InAlPSb (P3m1, trigonal) / PBE+D3(BJ) / cell volume: 108.5 Å³ / number of formula units Z: 1 / volume per atom: 27.13 Å³
ZrGa (Cmcm, orthorhombic) / r²SCAN / cell volume V (Z = 4): 153.9 Å³